Simulation summary

At the r2SCAN level, AgCuGa₂O₄ [P6̄m2, no. 187] (at 600 K) shows a phononic part of the thermal conductivity for heat flow along the crystallographic a axis of 8.5 W m⁻¹ K⁻¹, a b-axis lattice thermal conductivity of 8.5 W m⁻¹ K⁻¹ and a lattice thermal conductivity along [001] of 12 W m⁻¹ K⁻¹. At the r2SCAN level, CaBi₂O₄ [C2/m, no. 12] (at 300 K) shows a phononic part of the thermal conductivity for heat flow along the crystallographic a axis of 2.5 W m⁻¹ K⁻¹, a b-axis lattice thermal conductivity of 5.9 W m⁻¹ K⁻¹ and a lattice thermal conductivity along [001] of 2.8 W m⁻¹ K⁻¹. According to r2SCAN, BYF [C2/m, no. 12] (at 300 K) has a phononic part of the thermal conductivity for heat flow along the crystallographic a axis of 3.0 W m⁻¹ K⁻¹, a b-axis lattice thermal conductivity of 2.5 W m⁻¹ K⁻¹ and a lattice thermal conductivity along [001] of 3.2 W m⁻¹ K⁻¹. Experimentally, it has a thermal conductivity of 3.5 W/(m K) (monoclinic, 300 K). According to r2SCAN+rVV10, lithium tellurite [C2/c, no. 15] (at 600 K) has a κ_lat of 2.9 W m⁻¹ K⁻¹, a monoisotopic lattice thermal conductivity of 3.0 W m⁻¹ K⁻¹, a lattice thermal conductivity at a grain size of 100 nm of 2.5 W m⁻¹ K⁻¹, a lattice thermal diffusivity α_L of 1.0 mm²/s, a constant-volume heat capacity of 2.89 MJ/(m³ K) and a C_v-weighted anharmonic phonon linewidth as % of frequency of 4.9. At the r2SCAN+U level, Ba3Hf2VO9 [C2/m] (at 600 K) shows a κ_lat of 2.9 W m⁻¹ K⁻¹, a monoisotopic lattice thermal conductivity of 2.9 W m⁻¹ K⁻¹, a lattice thermal conductivity at a grain size of 100 nm of 2.5 W m⁻¹ K⁻¹, a lattice thermal diffusivity α_L of 1.0 mm²/s, a constant-volume heat capacity of 2.84 MJ/(m³ K) and a C_v-weighted anharmonic phonon linewidth as % of frequency of 4.9. According to r2SCAN+rVV10, Sr₃Ca₃TiS₈ [R3̄m, no. 166] (at 300 K) has a κ_lat of 3.9 W m⁻¹ K⁻¹, a monoisotopic lattice thermal conductivity of 3.9 W m⁻¹ K⁻¹, a lattice thermal conductivity at a grain size of 100 nm of 2.4 W m⁻¹ K⁻¹, a lattice thermal diffusivity α_L of 2.6 mm²/s, a constant-volume heat capacity of 1.51 MJ/(m³ K) and a C_v-weighted anharmonic phonon linewidth as % of frequency of 1.6. At the r2SCAN+rVV10 level, ordered Y₂Te₀.₅Se₂.₅ [C2/m, no. 12] (at 300 K) shows a κ_lat of 3.1 W m⁻¹ K⁻¹, a monoisotopic lattice thermal conductivity of 3.1 W m⁻¹ K⁻¹, a lattice thermal conductivity at a grain size of 100 nm of 2.3 W m⁻¹ K⁻¹, a lattice thermal diffusivity α_L of 2.3 mm²/s, a constant-volume heat capacity of 1.34 MJ/(m³ K) and a C_v-weighted anharmonic phonon linewidth as % of frequency of 1.4. According to r2SCAN, ilmenite sodium bismuthate [R3̄, no. 148] (at 600 K) has a κ_lat of 2.5 W m⁻¹ K⁻¹, a monoisotopic lattice thermal conductivity of 2.5 W m⁻¹ K⁻¹, a lattice thermal conductivity at a grain size of 100 nm of 2.0 W m⁻¹ K⁻¹, a lattice thermal diffusivity α_L of 0.91 mm²/s, a constant-volume heat capacity of 2.73 MJ/(m³ K) and a C_v-weighted anharmonic phonon linewidth as % of frequency of 5.0. According to r2SCAN, Sr₂(CN₂)Cl₂ [C2/m, no. 12] (at 600 K) has a b-axis lattice thermal conductivity of 2.0 W m⁻¹ K⁻¹. At the r2SCAN+rVV10 level, Ge₃SeS₂ [P2₁/m, no. 11] (at 300 K) shows a κ_lat of 2.1 W m⁻¹ K⁻¹, a monoisotopic lattice thermal conductivity of 2.1 W m⁻¹ K⁻¹, a lattice thermal conductivity at a grain size of 100 nm of 1.8 W m⁻¹ K⁻¹, a lattice thermal diffusivity α_L of 1.2 mm²/s, a constant-volume heat capacity of 1.80 MJ/(m³ K) and a C_v-weighted anharmonic phonon linewidth as % of frequency of 3.3. According to r2SCAN, Mg₃MoN₃ [Cmcm, no. 63] (at 600 K) has a phononic part of the thermal conductivity for heat flow along the crystallographic a axis of 4.7 W m⁻¹ K⁻¹, a b-axis lattice thermal conductivity of 4.1 W m⁻¹ K⁻¹ and a lattice thermal conductivity along [001] of 4.9 W m⁻¹ K⁻¹. At the r2SCAN+U level, La₃CoO₆ [Cmc2₁, no. 36] (at 600 K) shows a κ_lat of 1.6 W m⁻¹ K⁻¹, a monoisotopic lattice thermal conductivity of 1.6 W m⁻¹ K⁻¹, a lattice thermal conductivity at a grain size of 100 nm of 1.4 W m⁻¹ K⁻¹, a lattice thermal diffusivity α_L of 0.65 mm²/s, a constant-volume heat capacity of 2.50 MJ/(m³ K) and a C_v-weighted anharmonic phonon linewidth as % of frequency of 6.2. At the r2SCAN+rVV10 level, MgSnSb2 [I-42d] (at 300 K) shows a κ_lat of 7.8 W m⁻¹ K⁻¹, a monoisotopic lattice thermal conductivity of 7.9 W m⁻¹ K⁻¹, a lattice thermal conductivity at a grain size of 100 nm of 2.9 W m⁻¹ K⁻¹, a lattice thermal diffusivity α_L of 6.8 mm²/s, a constant-volume heat capacity of 1.15 MJ/(m³ K) and a C_v-weighted anharmonic phonon linewidth as % of frequency of 0.93. At the r2SCAN level, ZrIrBi [F4̄3m, no. 216] (at 600 K) shows a κ_lat of 6.0 W m⁻¹ K⁻¹, a monoisotopic lattice thermal conductivity of 6.0 W m⁻¹ K⁻¹, a lattice thermal conductivity at a grain size of 100 nm of 3.8 W m⁻¹ K⁻¹, a lattice thermal diffusivity α_L of 3.2 mm²/s, a constant-volume heat capacity of 1.84 MJ/(m³ K) and a C_v-weighted anharmonic phonon linewidth as % of frequency of 1.1. According to r2SCAN+rVV10, thorium tetrachloride [I4₁/a, no. 88] (at 600 K) has a κ_lat of 1.0 W m⁻¹ K⁻¹, a monoisotopic lattice thermal conductivity of 1.0 W m⁻¹ K⁻¹, a lattice thermal conductivity at a grain size of 100 nm of 0.81 W m⁻¹ K⁻¹, a lattice thermal diffusivity α_L of 0.66 mm²/s, a constant-volume heat capacity of 1.55 MJ/(m³ K) and a C_v-weighted anharmonic phonon linewidth as % of frequency of 6.1. According to r2SCAN+U, MnTiTeO₆ [P3̄1c, no. 163] (at 300 K) has a κ_lat of 5.4 W m⁻¹ K⁻¹, a monoisotopic lattice thermal conductivity of 5.5 W m⁻¹ K⁻¹, a lattice thermal conductivity at a grain size of 100 nm of 4.0 W m⁻¹ K⁻¹, a lattice thermal diffusivity α_L of 2.1 mm²/s, a constant-volume heat capacity of 2.61 MJ/(m³ K) and a C_v-weighted anharmonic phonon linewidth as % of frequency of 2.0. At the r2SCAN level, GaPSeS₃ [P1, no. 1] (at 600 K) shows a κ_lat of 2.6 W m⁻¹ K⁻¹, a monoisotopic lattice thermal conductivity of 2.6 W m⁻¹ K⁻¹, a lattice thermal conductivity at a grain size of 100 nm of 1.9 W m⁻¹ K⁻¹, a lattice thermal diffusivity α_L of 1.5 mm²/s, a constant-volume heat capacity of 1.67 MJ/(m³ K) and a C_v-weighted anharmonic phonon linewidth as % of frequency of 2.3. According to r2SCAN, CaAsP [C2] (at 300 K) has a κ_lat of 3.6 W m⁻¹ K⁻¹, a monoisotopic lattice thermal conductivity of 3.6 W m⁻¹ K⁻¹, a lattice thermal conductivity at a grain size of 100 nm of 2.6 W m⁻¹ K⁻¹, a lattice thermal diffusivity α_L of 2.2 mm²/s, a constant-volume heat capacity of 1.67 MJ/(m³ K) and a C_v-weighted anharmonic phonon linewidth as % of frequency of 1.7. According to r2SCAN, lead aluminate [Ama2, no. 40] (at 600 K) has a κ_lat of 1.5 W m⁻¹ K⁻¹, a monoisotopic lattice thermal conductivity of 1.5 W m⁻¹ K⁻¹, a lattice thermal conductivity at a grain size of 100 nm of 1.4 W m⁻¹ K⁻¹, a lattice thermal diffusivity α_L of 0.56 mm²/s, a constant-volume heat capacity of 2.62 MJ/(m³ K) and a C_v-weighted anharmonic phonon linewidth as % of frequency of 6.1. According to r2SCAN+rVV10, 4H-gallium selenide (at 600 K) has a κ_lat of 7.7 W m⁻¹ K⁻¹, a monoisotopic lattice thermal conductivity of 7.8 W m⁻¹ K⁻¹, a lattice thermal conductivity at a grain size of 100 nm of 4.7 W m⁻¹ K⁻¹, a lattice thermal diffusivity α_L of 4.6 mm²/s, a constant-volume heat capacity of 1.66 MJ/(m³ K) and a C_v-weighted anharmonic phonon linewidth as % of frequency of 1.8. According to r2SCAN, SnW₂O₈ [P2/c, no. 13] (at 300 K) has a phononic part of the thermal conductivity for heat flow along the crystallographic a axis of 10 W m⁻¹ K⁻¹, a b-axis lattice thermal conductivity of 7.7 W m⁻¹ K⁻¹ and a lattice thermal conductivity along [001] of 10 W m⁻¹ K⁻¹. At the r2SCAN level, MgAl₂GeN₄ [I4̄2m, no. 121] (at 600 K) shows a κ_lat of 40 W m⁻¹ K⁻¹, a monoisotopic lattice thermal conductivity of 42 W m⁻¹ K⁻¹, a lattice thermal conductivity at a grain size of 100 nm of 22 W m⁻¹ K⁻¹, a lattice thermal diffusivity α_L of 12 mm²/s, a constant-volume heat capacity of 3.30 MJ/(m³ K) and a C_v-weighted anharmonic phonon linewidth as % of frequency of 0.63. According to r2SCAN, AgInSiS4 [I-4] (at 600 K) has a κ_lat of 0.85 W m⁻¹ K⁻¹, a monoisotopic lattice thermal conductivity of 0.86 W m⁻¹ K⁻¹, a lattice thermal conductivity at a grain size of 100 nm of 0.65 W m⁻¹ K⁻¹, a lattice thermal diffusivity α_L of 0.52 mm²/s, a constant-volume heat capacity of 1.65 MJ/(m³ K) and a C_v-weighted anharmonic phonon linewidth as % of frequency of 6.7. According to r2SCAN, Na2ZnSiO4 [Pc] (at 600 K) has a phononic part of the thermal conductivity for heat flow along the crystallographic a axis of 2.6 W m⁻¹ K⁻¹, a b-axis lattice thermal conductivity of 2.2 W m⁻¹ K⁻¹ and a lattice thermal conductivity along [001] of 2.9 W m⁻¹ K⁻¹.